Simulation summary

crystal  space group  system  method  result
KYVBr6  P-31c  -  r²SCAN+U+rVV10  effective density of states for holes at room temperature 1.5e+21 cm^-3; energy offset ΔE to the next same-spin valence band 0.00 eV; absolute energy difference between the majority- and minority-spin VBMs 1.61 eV
LaRh2As2  P4/nmm  -  r2SCAN  G-modulus 51.7 GPa; modulus of elasticity in tension 138 GPa; Poisson's ratio σ 0.34; volumetric mass density 8.81 g/cm^3; bulk modulus of elasticity 141 GPa; universal elastic anisotropy index 0.39
SrTeO4  Pbcn  Li on Sr's site  r²SCAN with HSE06 band edges  emission FWHM at room temperature for electron capture in charge state 0 0.75 eV
WCu7  Fm-3m  -  BEEF-vdW  volume 13.0 A^3/atom